First-principles data

Within BEEF-vdW, ZrSi2 (Cmcm) is found to have a volume of the conventional unit cell of 200.9 Å³ and a number of atoms in the cell of 12.
monoclinic GeScTe3 (P21/m) was studied in r²SCAN+D4, where its volume of the conventional unit cell (Z = 2) equals 299.2 Å³ and its volume per atom equals 29.92 Å³.
Within optB86b-vdW, trigonal ordered TaTe0.5Se1.5 (P3m1) is found to have a volume of the conventional unit cell (6 atoms) of 137.8 Å³ and a volume per atom of 22.97 Å³.
Within GGA-PBEsol, hexagonal Mg2MoN4W (P-6m2) is found to have a volume of the conventional unit cell of 76.70 Å³ and a number of formula units Z of 1.
tetragonal AgCd4Li4Ti (P4/m) was studied in GGA-PBEsol, where its volume of the conventional unit cell equals 176.7 Å³, its number of atoms in the cell equals 10 and its volume per atom equals 17.67 Å³.
CoAl2 (I4/mmm) was studied in MACE-MPA-0 (machine-learned potential), where its volume of the conventional unit cell (6 atoms) equals 75.58 Å³ and its volume per atom equals 12.60 Å³.
ReWS3Se (P3m1) was studied in HSE06+D3(BJ), where its volume of the conventional unit cell equals 208.4 Å³ and its number of formula units Z equals 2.
monoclinic O7PbTi3 (P21/m) was studied in GFN1-xTB (tight binding), where its volume of the conventional unit cell (Z = 2) equals 235.0 Å³ and its volume per atom equals 10.68 Å³.
Within r²SCAN, Mg7Zn5 (C2/m) is found to have a volume of the conventional unit cell (Z = 2) of 441.6 Å³.
Within PET-OMAD-S (machine-learned potential), ScAl2B5N8 (Cm) is found to have a volume of the conventional unit cell (32 atoms) of 251.8 Å³.
Within GGA-PBE, cubic CdGe2HgV12 (Fm-3) is found to have a volume of the conventional unit cell of 918.6 Å³ and a number of formula units Z of 4.
Within r²SCAN, tetragonal NbTa2W2 (I4mm) is found to have a volume of the conventional unit cell (Z = 2) of 170.3 Å³ and a volume per atom of 17.03 Å³.